| Crystal | Symmetry | System | Functional | Frequency at which the normalised accumulated lattice thermal conductivity reaches 50% [cm^-1] | Frequency at which the normalised accumulated lattice thermal conductivity reaches 90% [cm^-1] |
|---|---|---|---|---|---|
| AlCa2O6Pt | P21/c | absolute temperature 300 K | DFT (r2SCAN) | 82 | 169 |